DFT results

| Formula | Method | ρλ product [10⁻¹⁶ Ω m²] | ρλ along the best axis [10⁻¹⁶ Ω m²] | Worst-axis ρλ product [10⁻¹⁶ Ω m²] | Degree of current spin polarization (negative when minority-spin dominated) [%] |
|---|---|---|---|---|---|
| orthorhombic perovskite SrNbO3 | r2SCAN meta-GGA | 14.9 | 14.7 | 15.1 | 0.00 |